Computed values

Task: estimate the r²SCAN+rVV10 result for a two-layer TaOI₂ slab (remark: this method failed a lab check: normal stiffness).
Answer: interfacial normal stiffness 39.5 GPa/nm

Task: estimate the r²SCAN+rVV10 result for a two-layer SiAs₂ slab (remark: this method failed a lab check: normal stiffness).
Answer: interfacial normal stiffness 46.6 GPa/nm